Simulation summary

Crystal	Symmetry	Functional	Result
312 MAX phase Ti3C2Ge	-	r²SCAN	volume of the conventional unit cell (Z = 2) 147.6 Å³; volume per atom 12.30 Å³
ordered In0.5Ga0.25Al0.25As0.75P0.25	Cm	HSE06	volume of the conventional unit cell (16 atoms) 398.0 Å³
Au4Zr	Pnma	PBE	volume of the conventional unit cell 368.5 Å³; number of atoms in the cell 20
TiZrHfSi4SbSe	Amm2	r²SCAN	volume of the conventional unit cell 633.6 Å³; number of atoms in the cell 36